DFT results

tetragonal BaFCl (space group P4/nmm) was studied in DFT-LDA, where its conventional cell volume equals 131.5 Å³, its number of formula units Z equals 2 and its volume per atom equals 21.92 Å³.
tetragonal Sr8BaLaZn2 (space group I4/mmm) was studied in DFT (PBEsol), where its unit cell volume (24 atoms) equals 1003 Å³ and its volume per atom equals 41.78 Å³.
Within MACE-MPA-0 (machine-learned potential), orthorhombic Ge3Si5 (space group Cmm2) is found to have a conventional cell volume of 341.8 Å³, a number of formula units Z of 2 and a volume per atom of 21.36 Å³.
Within r2SCAN meta-GGA, monoclinic VO2F (space group Cc) is found to have a conventional cell volume of 194.2 Å³, a number of formula units Z of 4 and a volume per atom of 12.14 Å³.
Within r2SCAN+U, trigonal LiMnCrF6 (space group P321) is found to have a conventional cell volume of 307.5 Å³ and a number of formula units Z of 3.
tetragonal LiInCl2 (space group I4/mcm) was studied in r2SCAN+rVV10, where its conventional cell volume (Z = 4) equals 365.6 Å³.
trigonal In3PSb2 (space group P3m1) was studied in PET-OMat-S+D3(BJ) (machine-learned potential), where its unit cell volume (Z = 2) equals 381.4 Å³.
orthorhombic ZrGeTe4 (space group Cmc21) was studied in PBE+D3, where its unit cell volume (Z = 4) equals 679.9 Å³ and its volume per atom equals 28.33 Å³.
Within r2SCAN meta-GGA, orthorhombic Ag3As (space group Pmmn) is found to have a unit cell volume (Z = 2) of 142.3 Å³.
monoclinic TaNb2Se5 (space group Cc) was studied in r2SCAN+rVV10, where its volume of the conventional unit cell equals 1315 Å³ and its number of atoms in the cell equals 64.
tetragonal ordered MgS0.5Te0.5 (space group I-42d) was studied in SCAN+rVV10, where its unit cell volume equals 436.4 Å³ and its number of atoms in the cell equals 16.
Within DFT (PBEsol), orthorhombic In3GaAs4 (space group Pmm2) is found to have a unit-cell volume of 213.9 Å³, a number of formula units Z of 1 and a volume per atom of 26.74 Å³.